DFT results

r2SCAN meta-GGA gives Sr2Ni4Ga3Si [P-4m2] a states at the Fermi level per eV per atom of its element (Sr 4d) of 0.42, a states at the Fermi level per eV per atom of its element (Ni 3d) of 0.64, a states at the Fermi level per eV per atom of its element (Ga 4s) of 0.061, a states at the Fermi level per eV per atom of its element (Ga 4p) of 0.45 and a states at the Fermi level per eV per atom of its element (Si 3p) of 0.54. r2SCAN+rVV10 with HSE06 band edges gives Cmc21 Bi2SiO5(110) on Pm-3m SrTiO3(110) a valence offset (film less substrate) of 0.0690 eV. r2SCAN+rVV10 predicts that RbBaAsI6 [P312] has a quadrupole coupling size (Ba) of 31.0 MHz, a highest NQR line (Ba) of 15.5 MHz, a field gradient Vzz (As) of 0.132 ×10²¹ V/m², a field gradient's asymmetry (As) of 0.00, a quadrupole coupling size (As) of 0.991 MHz and a highest NQR line (As) of 0.495 MHz. r2SCAN with HSE06 band edges predicts that a Zn monovacancy in Zn₄SeS₃ [P4̄3m, #215] (under the most favorable growth conditions for the defect) (remark: further charges may be stable) has a formation energy with Fermi level in mid gap of 1.28 eV.